First-principles data

When cubic PbNbO3 (#221) is calculated with LDA, the unit-cell volume is 64.86 Å³ and the number of atoms in the cell is 5. We ran r2SCAN+rVV10 on rhombohedral TaTi4C5 (#166) and found that its unit-cell volume (hexagonal axes, 30 atoms) is 310.3 Å³. We ran r2SCAN on tetragonal PtO (#131) and found that its unit-cell volume (4 atoms) is 51.53 Å³. We ran r2SCAN on diamond cubic Si (#227) and found that its unit-cell volume (8 atoms) is 161.0 Å³. We ran r2SCAN+rVV10 on ErAsSe (Pnma) and found that its unit-cell volume (Z = 4) is 257.2 Å³. We ran HSE06 on monoclinic Ca4Sn2TeSe5 (#12) and found that its unit-cell volume is 670.0 Å³ and its number of formula units Z is 2. We ran r2SCAN+rVV10 on rhombohedral SmOBr (#166) and found that its unit-cell volume (hexagonal axes) is 397.1 Å³ and its number of formula units Z is 6. We ran r2SCAN+rVV10 on monoclinic KAuI3 (#14) and found that its unit-cell volume (20 atoms) is 771.0 Å³. When LaAlGa2O6 (R-3) is calculated with PBEsol, the unit-cell volume (hexagonal axes) is 370.9 Å³ and the number of formula units Z is 3. We ran r2SCAN+rVV10 on monoclinic GaY2ScN4 (#8) and found that its unit-cell volume is 203.4 Å³, its number of formula units Z is 2 and its volume per atom is 12.71 Å³. We ran PBEsol on monoclinic Pb3SiO8 (#12) and found that its unit-cell volume is 293.9 Å³ and its number of formula units Z is 2. We ran r2SCAN on rhombohedral NaSbSe2 (#166) and found that its unit-cell volume (hexagonal axes, Z = 3) is 309.0 Å³. We ran r2SCAN on monoclinic CdHgZn2Sn4Sb8 (#5) and found that its unit-cell volume is 1068 Å³, its number of formula units Z is 2 and its volume per atom is 33.37 Å³. We ran r2SCAN on tetragonal TaRu4Al3 (#123) and found that its unit-cell volume is 111.1 Å³, its number of formula units Z is 1 and its volume per atom is 13.89 Å³. When L12 TaRh3 (#221) is calculated with PET-OMat (a learned potential that was trained on PBE), at its own relaxed structure and not DFT's, the unit-cell volume is 59.00 Å³ and the number of formula units Z is 1. When cubic SrTiO3 (Pm-3m) is calculated with PBE, the unit-cell volume is 61.28 Å³, the number of formula units Z is 1 and the volume per atom is 12.26 Å³. When rhombohedral V2Mn3CoSi2 (#160) is calculated with r2SCAN, the unit-cell volume (hexagonal axes, 24 atoms) is 263.0 Å³. We ran PET-OMat-S (machine-learned potential) on orthorhombic MgCd3STe3 (#38) and found that its unit-cell volume is 530.5 Å³, its number of formula units Z is 2 and its volume per atom is 33.16 Å³. We ran r2SCAN+rVV10 on hexagonal AcGaSi (#187) and found that its unit-cell volume (3 atoms) is 72.69 Å³. When tetragonal Mg3Y2Mn (#123) is calculated with PBEsol, the unit-cell volume (Z = 1) is 140.0 Å³. We ran SevenNet-l3i5 (machine-learned potential) on Ta2Nb2CN3 (P-6m2) and found that its unit-cell volume (8 atoms) is 89.23 Å³. When trigonal CsNaAg2Te2 (#164) is calculated with LDA, the unit-cell volume is 169.5 Å³, the number of formula units Z is 1 and the volume per atom is 28.25 Å³. We ran r2SCAN on cubic ordered Sn0.5Ge0.5 (#216) and found that its unit-cell volume (8 atoms) is 230.6 Å³. When tetragonal Hf5MoCo4 (#123) is calculated with SevenNet-l3i5 (machine-learned potential), the unit-cell volume is 162.8 Å³, the number of atoms in the cell is 10 and the volume per atom is 16.28 Å³.